| Crystal | Space group | Theory | Mean F NN distance [Å] | Mean Cl NN distance [Å] |
|---|---|---|---|---|
| CaInAlCl2F4 | C2 | r2SCAN | 1.786 | 2.418 |